First-principles data

We ran r2SCAN on Zn4Hg3CdTe8 (P3m1, No. 156) and found that its directional harmonic mean hole mass ⟨1/m_h*⟩⁻¹ is 0.149 m₀.
When a neutral F interstitial in CsNaPbF6 (P312) (27-atom cell) is calculated with r2SCAN, the cell spin magnetic moment is 1 μ_B and the largest local magnetic moment (spin contribution) is 0.501 μ_B.
When Sr4Ru6O18F (I23) is calculated with r2SCAN, the magnitude of C_Q(Ru) is 48.1 MHz, the max. NQR freq. (Ru) is 14.4 MHz and the electric field gradient V_zz at F is 0.00 ×10²¹ V/m².
We ran PET-MAD-S 1.6 (machine-learned potential) on Hg2CdMg2Te5 (R3m, No. 160) and found that its lowest zone-centre optic mode frequency (negative when imaginary) is 16.76 cm^-1.
We ran DD-r2SCANH with spin-orbit coupling on ZnGeAsP (Cc, No. 9) and found that its calculated bandgap is 1.52 eV.
When GaInAuZr (Pmmm, No. 47) is calculated with r2SCAN, the Im ε_inter at ħω = 0.5 eV is 29, the Im ε_inter at ħω = 0.75 eV is 28, the Im ε_inter at ħω = 1 eV is 26, the Im ε_inter at ħω = 1.25 eV is 23, the Im ε_inter at ħω = 1.5 eV is 21 and the Im ε_inter at ħω = 2 eV is 24.
When Tl2P2S6 (Immm, No. 71) is calculated with r2SCAN, the root mean square displacement (RMSD) of S along the crystallographic a axis at 298 K is 0.174 angstrom, the rms displacement u_rms of S along [010] at T = 298 K is 0.173 angstrom and the u_rms,∥c(S, 298 K) is 0.158 angstrom.
When Na2Si2O5 (Aem2) is calculated with r2SCAN, the shear modulus of elasticity is 28 GPa and the Young's modulus (Y) is 72 GPa. When Na2Si2O5 (amorphous) is measured, the shear modulus is 22.9 GPa and the Young's modulus is 60.3 GPa.
When Al2AuNb (P4/mmm, No. 123) (-2% biaxial strain parallel to (100)) is calculated with PBEsol, the lowest zone-centre optic mode frequency (negative when imaginary) is 97.77 cm^-1.
When Hf3Ti on amorphous HfO2 is calculated with r2SCAN with HSE06 band edges (remark: a learned potential made the glass; doubtful), the p-type Schottky barrier is 4.254 eV.
We ran r2SCAN on Sn3Ni2La3 (Cmcm, No. 63) and found that its shear modulus of elasticity is 33.3 GPa, its Young's modulus (Y) is 86.2 GPa, its Poisson ratio is 0.29, its D_calc is 7.34 g/cc, its bulk modulus (K) is 69.1 GPa and its universal anisotropy index (5G_V/G_R + K_V/K_R − 6) is 0.35.
We ran AM05 on Ti on the Y site (site 1 of 3) in NiY6I10 (P-1, No. 2) (1-in-12 replacement) and found that its cell spin magnetic moment is 1 μ_B and its largest local magnetic moment (spin contribution) is 0.974 μ_B.